First-principles data

- monoclinic Ba6TeSe5 (C2/m, #12), at 300 kelvin: r²SCAN+rVV10 cubic-to-harmonic force ratio in percent at classical thermal displacements 20, four-phonon percentage of the total scattering rate of heat-carrying phonons 13
- hexagonal La3CuSiSe7 (P6_3, #173), silicon-on-copper antisite defect (Si_Cu): r²SCAN+rVV10 with HSE06 band edges (remark: further charges may be stable) ZPL energy for electron capture by the +2 charge state 1.31 eV, relaxation energy for electron capture in charge state +2 0.26 eV, mean phonon energy E_ph for capture of an electron by the +2 charge state 26 meV, lower limit on the Huang–Rhys factor for electron capture by a center of charge +2 10.0, configuration-coordinate crossing-point barrier for electron capture by the +2 charge state 1.03 eV, emission peak energy for radiative electron capture in charge state +2 1.04 eV